formula & symmetry & case & theory & binding energy E_B (E_VBM = 0) [eV] \\
\hline
monoclinic CdCu2GeS2Se2 & C2 & S 2p3/2 XPS peak & HSE06 & 161.43 \\
tetragonal As4BeGe2Zn & I-4 & Zn 2p3/2 XPS peak & HSE06 & 1018.55 \\